First-principles data

hexagonal Hf4C2AsSe [P-6m2] by PET-MAD-S 1.6 (machine-learned potential) => unit cell volume (8 atoms) 126.0 Å³
trigonal La2N [P-3m1] by r2SCAN => cell volume V (3 atoms) 79.51 Å³, volume per atom 26.50 Å³
rhombohedral Sn6AuCu [R-3] by PBEsol => cell volume V (hexagonal axes) 572.8 Å³, number of formula units Z 3, volume per atom 23.87 Å³
tetragonal GaIn4Sb5 [I-4] by PET-OMat-S (machine-learned potential) => unit cell volume 703.1 Å³, number of formula units Z 2
orthorhombic NiTi6C4 [Cmcm] by r2SCAN => unit cell volume 508.6 Å³, number of formula units Z 4
cubic TaCoF6 [Fm-3m] by r²SCAN+U => unit cell volume 531.8 Å³, number of formula units Z 4
tetragonal In2Ti [I4/mmm] by r2SCAN => unit cell volume (Z = 2) 126.6 Å³
cubic Ir3Gd [Pm-3m] by PBEsol+U => unit cell volume (Z = 1) 65.26 Å³, volume per atom 16.31 Å³
demicheleite-(I) (BiSI) [Pnma] by rev-vdW-DF2 => volume of the unit cell (12 atoms) 369.7 Å³, volume per atom 30.81 Å³
orthorhombic GaAlLi2K4P4 [I222] by WC => cell volume V (24 atoms) 547.7 Å³
tetragonal MgLiRbSe2 [I-4m2] by SCAN0 => volume of the conventional unit cell (10 atoms) 257.7 Å³
tetragonal CuRh2H2 [I4/mmm] by r2SCAN => volume of the conventional unit cell (Z = 2) 88.20 Å³
orthorhombic In2BaTe4 [Cccm] by HSE06 => unit cell volume 1086 Å³, number of formula units Z 4
trigonal AlEuSiH [P3m1] by r2SCAN => unit cell volume (Z = 1) 70.32 Å³, volume per atom 17.58 Å³
tetragonal Fe2KAs2 [I4/mmm] by PBEsol => cell volume V (Z = 2) 188.6 Å³
Mg4Ag5In [P4/mmm] by r2SCAN => volume of the conventional unit cell (10 atoms) 184.2 Å³
Zr6N [P-31m] by PET-MAD-S 1.6 (machine-learned potential) => unit cell volume 146.0 Å³, number of formula units Z 1
La3Rh2In3 [P-62m] by PET-OMAD-S (machine-learned potential) => unit-cell volume 196.5 Å³, number of formula units Z 1
Fe7Co24Ge [Pm-3m] by r2SCAN => conventional cell volume (32 atoms) 355.2 Å³
wadeite-type ZrRb2Si3O9 by r2SCAN => volume of the unit cell (Z = 2) 443.7 Å³
Cs2AuF [R-3m] by vdW-DF2 => cell volume V (hexagonal axes, 12 atoms) 447.7 Å³
rhombohedral NbTaLi2O6 [R3] by PBEsol => cell volume V (hexagonal axes, 30 atoms) 315.2 Å³
Li2O [Fm-3m] by PBEsol => unit cell volume 96.42 Å³, number of atoms in the cell 12
Heusler FeCo2Si by BEEF-vdW => volume of the conventional unit cell 178.8 Å³, number of formula units Z 4